First-principles data

Compound, Symmetry, Method, Result
TiNiAl4, "Amm2, #38", LDA, unit cell volume (12 atoms) 168.1 Å³; volume per atom 14.01 Å³
HgZnS2, "P3m1, #156", PET-MAD-S 1.6 (machine-learned potential), unit cell volume 90.62 Å³; number of atoms in the cell 4